Calculated properties

Within rSCAN, NbWC (space group P4/nmm) is found to have a density of states N(E) averaged over approximately E$_F$ ± 0.2 eV of 0.467 states/eV per atom.

Sc$_2$SiS (space group R-3m) was studied in PBEsol, where its density of states N(E) averaged over approximately E$_F$ ± 0.2 eV equals 0.363 states/eV per atom, its Fermi-surface average of v$_F$ equals 3.951 10⁵ m/s, its G$_{Hill}$ equals 37.67 GPa, its Young's modulus E in the Hill approximation equals 99.22 GPa, its second-order elastic constant C$_{11}$ equals 121.1 GPa and its second-order elastic constant C$_{12}$ equals 70.87 GPa.